With DFT (r2SCAN), we obtain for Ag3HfBr2F6 (C2/m) a DOS at E_F with SOC of 0.37 per eV per atom. Calculations on ZrTaMo (Imma) with DFT (r2SCAN) yield a DOS at E_F with SOC of 0.96 per eV per atom. With DFT (r2SCAN), we obtain for SrCo2Sb2 (I4/mmm) a DOS at E_F with SOC of 0.45 per eV per atom. Calculations on Pt15AgZn4 (P4/mmm) with DFT (r2SCAN) yield a DOS at E_F with SOC of 0.89 per eV per atom. With DFT (r2SCAN), we obtain for Sc2CSb (P63/mmc) a DOS at E_F with SOC of 0.27 per eV per atom.